Q: What does PBEsol give for hexagonal Y6PdIn2 (space group #189)?
A: The unit-cell volume is 241.8 Å³, the number of atoms in the cell is 9 and the volume per atom is 26.87 Å³.

Task: estimate the r²SCAN+rVV10 result for orthorhombic FeNiPd7 (space group #42).
Answer: volume of the conventional unit cell (36 atoms) 506.0 Å³

Q: What does HSE06 give for Sc4NO3 (space group Pm-3m)?
A: The unit cell volume (8 atoms) is 87.57 Å³.

Q: What does PBEsol give for rhombohedral Y2AsSb (space group #166)?
A: The unit cell volume (hexagonal axes) is 313.2 Å³, the number of atoms in the cell is 12 and the volume per atom is 26.10 Å³.

Q: What does PBEsol give for tetragonal Ta8Sn (space group #139)?
A: The unit-cell volume is 324.9 Å³ and the number of formula units Z is 2.

Task: estimate the r²SCAN result for PdCuAl2 (space group Fm-3m).
Answer: cell volume (Z = 4) 217.5 Å³

Q: What does rVV10 give for monoclinic C28H16N2 (space group #15)?
A: The conventional cell volume (Z = 4) is 1837 Å³.

Task: estimate the r²SCAN result for trigonal Li7Si2 (space group #164).
Answer: volume of the conventional unit cell 133.2 Å³ and number of atoms in the cell 9

Task: estimate the WC result for tetragonal CuAgIn4 (space group #123).
Answer: unit cell volume (Z = 1) 131.6 Å³ and volume per atom 21.94 Å³

Q: What does r²SCAN give for HfMnRhPt (space group I-4m2)?
A: The unit-cell volume (Z = 2) is 129.4 Å³.

Task: estimate the PBE result for B2 CaCd (space group Pm-3m).
Answer: unit cell volume (Z = 1) 56.66 Å³

Q: What does OFR2 give for β-iron(III) oxide?
A: The unit cell volume (Z = 16) is 799.6 Å³ and the volume per atom is 9.995 Å³.

Q: What does PET-OMAD-S (machine-learned potential) give for orthorhombic SrAg2GaSn (space group #44)?
A: The unit cell volume is 226.8 Å³ and the number of atoms in the cell is 10.

Q: What does r²SCAN+rVV10 give for Tl3DyTm2Se6 (space group C2/m)?
A: The cell volume V (24 atoms) is 669.8 Å³ and the volume per atom is 27.91 Å³.

Task: estimate the r²SCAN+rVV10 result for RbNaIn2Te4 (space group I-4).
Answer: unit cell volume (16 atoms) 609.6 Å³

Task: estimate the r²SCAN result for cubic Ti3V (space group #225).
Answer: cell volume 269.9 Å³ and number of atoms in the cell 16

Task: estimate the r²SCAN result for hexagonal YbPt2B (space group #180).
Answer: conventional cell volume (12 atoms) 192.7 Å³

Task: estimate the r²SCAN+rVV10 result for MnP-type palladium monogermanide.
Answer: unit cell volume (8 atoms) 127.5 Å³

Q: What does r²SCAN+rVV10 give for CsTl3Bi2 (space group C2/m)?
A: The conventional cell volume is 866.2 Å³ and the number of formula units Z is 4.

Task: estimate the PBEsol result for fluorite-type SrCl2 (space group Fm-3m).
Answer: unit cell volume 330.9 Å³ and number of atoms in the cell 12

Task: estimate the r²SCAN+D3(BJ) result for W2SeTe3 (space group Pm).
Answer: conventional cell volume 298.6 Å³ and number of formula units Z 2

Task: estimate the r²SCAN result for Ca3HfSnO7 (space group I4mm).
Answer: cell volume V (24 atoms) 327.1 Å³ and volume per atom 13.63 Å³

Q: What does MACE-MPA-0 (machine-learned potential) give for orthorhombic SrNiPtZn2 (space group #63)?
A: The conventional cell volume is 383.5 Å³ and the number of atoms in the cell is 20.

Q: What does PET-OMat-S (machine-learned potential) give for Mg2Y Laves phase?
A: The volume of the unit cell is 311.3 Å³ and the number of atoms in the cell is 12.

Q: What does r²SCAN+rVV10 give for tetragonal cesium lead trifluoride (CsPbF3) (space group #99)?
A: The volume of the unit cell is 109.3 Å³ and the number of formula units Z is 1.

Q: What does r²SCAN-L give for hexagonal Zr6RuIn2 (space group #189)?
A: The cell volume V is 198.0 Å³ and the number of atoms in the cell is 9.

Task: estimate the PBEsol result for orthorhombic MgZn2SeTe2 (space group #71).
Answer: cell volume (12 atoms) 265.8 Å³

Q: What does r²SCAN+rVV10 give for rhombohedral WAs2Te2 (space group #160)?
A: The volume of the conventional unit cell (hexagonal axes, 15 atoms) is 383.4 Å³ and the volume per atom is 25.56 Å³.

Task: estimate the r²SCAN result for monoclinic Sc4Y3N7 (space group #12).
Answer: cell volume (Z = 2) 359.2 Å³

Q: What does PBE give for monoclinic Ba2H6CoO6 (space group #14)?
A: The unit cell volume is 330.9 Å³ and the number of formula units Z is 2.

Q: What does HSE03+SOC give for trigonal RuCu2Al3 (space group #164)?
A: The unit cell volume (6 atoms) is 79.02 Å³ and the volume per atom is 13.17 Å³.

Q: What does r²SCAN+rVV10 give for rhombohedral Pm3TmS6 (space group #148)?
A: The unit cell volume (hexagonal axes, Z = 6) is 1605 Å³ and the volume per atom is 26.75 Å³.